Computed values

CaSrBa2Te4 (Cmmm, No. 65); PBEsol+D3(BJ); volume of the conventional unit cell: 585.3 Å³; number of formula units Z: 2
AgRh7 (Fm-3m, No. 225); r2SCAN; volume of the unit cell: 451.3 Å³; number of formula units Z: 4